We ran SevenNet-0 (machine-learned potential) on CuCoSbP (P3m1, no. 156) and found that its unit cell volume (Z = 1) is 62.93 Å³.

We ran r²SCAN on HfBa4O6 (R-3c, no. 167) and found that its unit cell volume (hexagonal axes, 66 atoms) is 1206 Å³ and its volume per atom is 18.28 Å³.

When Na2HCl (P4/mmm) is calculated with r²SCAN, the unit cell volume (4 atoms) is 77.72 Å³.

When Cu4PtPd3 (Im-3m, no. 229) is calculated with PBEsol, the cell volume (16 atoms) is 208.5 Å³ and the volume per atom is 13.03 Å³.

We ran rev-vdW-DF2 on Sn4SSe2Te (Pmmm, no. 47) and found that its unit cell volume is 231.0 Å³ and its number of atoms in the cell is 8.

When RhAg7 (Fm-3m) is calculated with MACE-MPA-0 (machine-learned potential), the conventional cell volume is 557.4 Å³ and the number of atoms in the cell is 32.

When Zn3NiSc2 (R-3m, no. 166) is calculated with r²SCAN, the unit-cell volume (hexagonal axes) is 281.7 Å³ and the number of atoms in the cell is 18.

We ran r2SCAN+rVV10 on BiGaO2 (P21/c) and found that its unit cell volume (48 atoms) is 718.6 Å³.

We ran r²SCAN on OsRuLi2O6 (R3, no. 146) and found that its unit cell volume (hexagonal axes, 30 atoms) is 290.4 Å³.

We ran r2SCAN+rVV10 on ZnCoO2 (P3m1) and found that its unit-cell volume is 46.48 Å³ and its number of formula units Z is 1.

We ran PBE on HfCs2Te3 (Ima2, no. 46) and found that its unit cell volume is 1035 Å³ and its number of atoms in the cell is 24.

We ran MACE-MPA-0 (machine-learned potential) on ZrHfGe2 (Pmmn, no. 59) (remark: doubtful) and found that its unit cell volume is 151.9 Å³ and its number of formula units Z is 2.